Computed values

At the r2SCAN+U level, CoRuF5 (space group C2/c) shows an energy above hull of 75 meV/atom and a density of 4.65 g/cm³.

According to r2SCAN+U, Cs2KCeCl6 (space group Fm-3m) has an energy above hull of 21 meV/atom and a density of 2.93 g/cm³.